DFT results

With PET-OMAD-S (machine-learned potential), we obtain for LaPd2Pb (P4/mmm) a Hill shear modulus of 14.22 GPa, a VRH Young's modulus of 40.40 GPa, a Γ-point frequency of the computational cell's topmost phonon branch of 118.9 1/cm, a νH of 0.421, a longitudinal acoustic velocity (polycrystalline average) of 3.121 km s⁻¹ and a transverse sound velocity vt of the polycrystalline aggregate of 1.154 km s⁻¹.
Calculations on tetragonal InAl2NAs2 (I-4m2, No. 119) with PET-OMat-S (machine-learned potential) yield a Hill shear modulus of 35.82 GPa, a VRH Young's modulus of 93.55 GPa, a single-crystal elastic constant C11 of 139.7 GPa, a single-crystal elastic constant C12 of 51.79 GPa, a single-crystal elastic constant C13 of 63.78 GPa and a single-crystal elastic constant C33 of 93.64 GPa.
Calculations on tetragonal CsLiF2 (P4/mmm, No. 123) with PBEsol yield a Hill shear modulus of 13.94 GPa, a VRH Young's modulus of 36.44 GPa, a Γ-point frequency of the computational cell's topmost phonon branch of 281.4 1/cm, a νH of 0.307, a longitudinal acoustic velocity (polycrystalline average) of 3.765 km s⁻¹ and a transverse sound velocity vt of the polycrystalline aggregate of 1.987 km s⁻¹.
Calculations on trigonal Ir2CuAl (P3m1, No. 156) with PET-OMat-S (machine-learned potential) yield a Hill shear modulus of 99.87 GPa, a VRH Young's modulus of 258.2 GPa, a single-crystal elastic constant C11 of 374.0 GPa, a single-crystal elastic constant C12 of 138.4 GPa, a single-crystal elastic constant C13 of 117.5 GPa and a single-crystal elastic constant C33 of 372.4 GPa.
With MACE-MPA-0 (machine-learned potential), we obtain for rhombohedral WVC2 (R3m, No. 160) a Hill shear modulus of 31.34 GPa, a VRH Young's modulus of 89.26 GPa, a single-crystal elastic constant C11 of 226.8 GPa, a single-crystal elastic constant C12 of 162.6 GPa, a single-crystal elastic constant C13 of 179.7 GPa and a single-crystal elastic constant C33 of 286.8 GPa.
With PBE, we obtain for γ-AgI a Hill shear modulus of 6.07 GPa, a VRH Young's modulus of 16.89 GPa, a single-crystal elastic constant C11 of 30.41 GPa, a single-crystal elastic constant C12 of 23.81 GPa, a single-crystal elastic constant C44 of 9.11 GPa and a νH of 0.392. Experiment gives AgI (β, P63mc) a shear modulus of 4.4 GPa, a Young's modulus of 12 GPa and a Poisson's ratio of 0.4.
Calculations on ScInN2 (R3m) (+1.5% uniaxial strain along [11-20]) with PBEsol yield a Hill shear modulus of 45.96 GPa, a VRH Young's modulus of 124.2 GPa, an E_strain of 1.343 meV/atom, a uniaxial stress (+ tensile, − compressive) of 2.017 GPa and a νH of 0.351.
Calculations on rhombohedral BaTiF6 (R-3m, No. 166) with r²SCAN yield a Hill shear modulus of 27.58 GPa, a VRH Young's modulus of 71.62 GPa, a single-crystal elastic constant C11 of 107.4 GPa, a single-crystal elastic constant C12 of 44.01 GPa and a single-crystal elastic constant C13 of 27.29 GPa.
Calculations on InAl2P2As (I-4m2) with PET-OMAD-S (machine-learned potential) yield a Hill shear modulus of 34.41 GPa, a VRH Young's modulus of 88.96 GPa, a single-crystal elastic constant C11 of 127.1 GPa, a single-crystal elastic constant C12 of 32.17 GPa, a single-crystal elastic constant C13 of 55.89 GPa and a single-crystal elastic constant C33 of 101.2 GPa.
With PET-OMAD-S (machine-learned potential), we obtain for orthorhombic Ge2Si (Imm2, No. 44) a Hill shear modulus of 43.22 GPa and a VRH Young's modulus of 107.8 GPa.
With PET-OMAD-S (machine-learned potential), we obtain for CuNiAl2 (Fm-3m) a Hill shear modulus of 46.32 GPa, a VRH Young's modulus of 125.2 GPa, a single-crystal elastic constant C11 of 158.5 GPa, a single-crystal elastic constant C12 of 131.3 GPa, a single-crystal elastic constant C44 of 98.47 GPa and a νH of 0.351.
Calculations on orthorhombic Al2BP3 (Imm2, No. 44) with PBEsol yield a Hill shear modulus of 62.15 GPa, a VRH Young's modulus of 155.5 GPa, a Γ-point frequency of the computational cell's topmost phonon branch of 680.4 1/cm, a mixing enthalpy with respect to F-43m BP and F-43m AlP of 157.8 meV/atom, a νH of 0.251 and a hardness (Vickers, empirical estimate) of 9.385 GPa.
Calculations on ScAlN2 (R-3m) with PBEsol yield a Hill shear modulus of 160.4 GPa, a VRH Young's modulus of 391.3 GPa, a single-crystal elastic constant C11 of 476.2 GPa, a single-crystal elastic constant C12 of 127.1 GPa and a single-crystal elastic constant C13 of 94.64 GPa.
Calculations on half-Heusler TiPtSn (F-43m) with PBEsol yield a Hill shear modulus of 60.79 GPa, a VRH Young's modulus of 160.9 GPa, a single-crystal elastic constant C11 of 217.7 GPa, a single-crystal elastic constant C12 of 119.3 GPa and a single-crystal elastic constant C44 of 70.00 GPa.
With PBE, we obtain for zinc-blende SiGe a Hill shear modulus of 55.98 GPa, a VRH Young's modulus of 134.1 GPa and an energy difference ΔE with respect to the R-3m phase of 3.48 meV/atom.
Calculations on rock-salt KBr with PBEsol yield a Hill shear modulus of 8.32 GPa, a VRH Young's modulus of 21.29 GPa, a single-crystal elastic constant C11 of 38.61 GPa, a single-crystal elastic constant C12 of 4.81 GPa and a single-crystal elastic constant C44 of 4.96 GPa. In experiments on it, the shear modulus is 8 GPa (polycrystal, 97% dense), the Young's modulus is 26.9 GPa (cubic, single crystal), the C11 is 34.68 GPa (NaCl type, single crystal, 298 K, adiabatic), the C12 is 5.8 GPa (NaCl type, single crystal, 298 K, adiabatic) and the C44 is 5.07 GPa (NaCl structure, single crystal, 298 K, adiabatic, ultrasonic).